ScNb2Pd9 (space group P4/mmm, No. 123)
functional: r2SCAN meta-GGA
site-projected magnetic moment of Nb: 0.39 μ_B

Ta2NiZn3 (space group P63/mmc)
functional: r2SCAN meta-GGA
site-projected magnetic moment of Ta: 0.32 μ_B
site-projected magnetic moment of Ni: 0.42 μ_B

Rb3IrF7 (space group Cm, No. 8)
functional: r2SCAN meta-GGA
site-projected magnetic moment of Ir: 0.51 μ_B

C22H30MnN12O8 (space group P-1)
functional: r²SCAN+rVV10
site-projected magnetic moment of Mn: 4.23 μ_B

Ba2VSe3F2 (space group Pnma)
functional: r2SCAN meta-GGA
site-projected magnetic moment of V: 1.08 μ_B

CoOs(NH3)6(SCN)6 (space group P-1, No. 2)
functional: r²SCAN+rVV10
site-projected magnetic moment of Os: 0.53 μ_B

MnPd2Cu (space group Fm-3m, No. 225)
functional: r2SCAN meta-GGA
site-projected magnetic moment of Mn: 4.12 μ_B
site-projected magnetic moment of Pd: 0.20 μ_B